compound & symmetry & method & result \\
\hline
monoclinic MgInF5 & #15 & DFT (r2SCAN) & volume of the unit cell 366.0 Å³; number of formula units Z 4 \\
trigonal ordered In0.25Ga0.75N & #156 & DFT (r2SCAN) & volume of the unit cell 99.13 Å³; number of atoms in the cell 8; volume per atom 12.39 Å³ \\
tetragonal Ta3Ru & #123 & DFT (LDA) & volume of the unit cell 64.89 Å³; number of formula units Z 1; volume per atom 16.22 Å³ \\
tetragonal ordered InBr0.2Cl0.8 & #87 & r2SCAN+rVV10 & volume of the unit cell 637.4 Å³; number of atoms in the cell 20; volume per atom 31.87 Å³ \\
ZrPt2In & Fm-3m & DFT (r2SCAN) & volume of the unit cell (16 atoms) 289.9 Å³ \\
hexagonal TaNb5N6 & #189 & DFT (PBEsol) & volume of the unit cell (Z = 1) 125.1 Å³ \\
tetragonal Mg2GaSn & #123 & DFT (r2SCAN) & volume of the unit cell (Z = 1) 84.12 Å³ \\
monoclinic CrVO5 & #9 & r2SCAN+U & volume of the unit cell (28 atoms) 381.1 Å³ \\